Simulation summary

## Ag₂CdVTe₄ (space group I4̄2m)
HISS results
remark: doubtful: it relaxed to a cell whose proportions differ from the given one's by over 8%
volume of the conventional unit cell (16 atoms): 515.5 Å³

## Zr2Si2SbTe (space group P4/nmm)
r2SCAN results
cell volume: 259.4 Å³
number of formula units Z: 2
volume per atom: 21.62 Å³

## Pb₂₇CoSn₈Te₃₆ (space group Pm)
r2SCAN+rVV10 results
volume of the unit cell (Z = 1): 2416 Å³

## cadmium metatantalate (space group C2/m)
MACE-MPA-0 (machine-learned potential) results
conventional cell volume (Z = 2): 250.9 Å³
volume per atom: 13.94 Å³

## Ga2SeS (space group C2/m)
SevenNet-l3i5+D3(BJ) (machine-learned potential) results
unit-cell volume (16 atoms): 369.5 Å³
volume per atom: 23.09 Å³

## Co₃Rh₅ (space group P4/mmm)
PBEsol results
volume of the conventional unit cell: 99.05 Å³
number of atoms in the cell: 8

## BeMg₂Te₃ (space group Cmc2₁)
PBEsol results
conventional cell volume: 700.4 Å³
number of atoms in the cell: 24
volume per atom: 29.18 Å³

## TiS (space group P-6m2)
PET-MAD-S 1.6 (machine-learned potential) results
conventional cell volume (2 atoms): 29.78 Å³
volume per atom: 14.89 Å³

## Rb₂AgCrI₆ (space group P3̄m1)
PBEsol results
volume of the conventional unit cell: 378.7 Å³
number of formula units Z: 1

## TiNbCu₃Al (space group Amm2)
BEEF-vdW results
conventional cell volume (12 atoms): 174.7 Å³

## LiLa2FeO6 (space group R-3)
r2SCAN+U results
conventional cell volume (hexagonal axes): 338.4 Å³
number of formula units Z: 3

## BaPdTe (space group Cmcm)
PBE0 results
cell volume (12 atoms): 351.6 Å³